Simulation summary

## Fe3NiP2 (Amm2)
r2SCAN meta-GGA results
remark: the magnetic order is undecided
magnetization M: 0.85 μ_B/atom

## La2CuAl (P21/m)
r2SCAN meta-GGA results
optical reflectivity R at 450 nm: 56 %
optical reflectivity R at 550 nm: 60 %
optical reflectivity R at 633 nm: 61 %
optical reflectivity R at 650 nm: 61 %

## orthorhombic AgCaIn$_2$ (Cmcm)
r2SCAN meta-GGA results
K$_0$: 55 GPa

## triclinic MoNO$_7$Se (P1)
r2SCAN+rVV10 results
V/N: 14.7 Å³ per atom

## A15 Cr$_3$Ge
PBEsol+DMFT results
long-time d-shell moment in the paramagnet (maximum over sites): 0.183 μ_B
largest instantaneous d-shell magnetic moment: 1.961 μ_B
quasiparticle mass renormalisation: 1.284

## SrFe(AsO4)2 (C2/m)
r2SCAN+U shifted to the HSE06 gap results
index of refraction at 589 nm along a principal axis tilted 6° from b: 2.28
principal index of refraction at λ = 589 nm with vibration direction 29° from c: 2.61
index of refraction at 589 nm along a principal axis tilted 33° from a: 2.77

## cubic perovskite BaMoO3 (Pm-3m), Na substituting for Ba, 25% Na
HSE06 hybrid DFT results
density of states within about 0.4 eV of the Fermi energy: 0.272 states/eV per atom

## L12 Ni$_3$Pd (Pm$\bar{3}$m)
r2SCAN meta-GGA results
Ni 3d orbital occupancy per atom: 8.8
occupied Ni 3d band centre relative to E$_F$: -2.19 eV
Pd 4d orbital occupancy per atom: 9.3
occupied Pd 4d band centre relative to E$_F$: -3.78 eV